First-principles data

Within r²SCAN with HSE06 band edges, a substitutional samarium impurity at the magnesium site in low cordierite Mg2Al4Si5O18 is found to have a number of unpaired electrons outside 4f shells in charge state +1 of 0.00 and a number of unpaired electrons outside 4f shells in charge state 0 of 1.
A substitutional magnesium impurity at the dysprosium site in DyPSe3S [P-1] was studied in r²SCAN+rVV10 with HSE06 band edges (remark: further charges may be stable), where its number of unpaired electrons outside 4f shells in charge state 0 equals 1 and its number of unpaired electrons outside 4f shells in charge state -1 equals 0.00.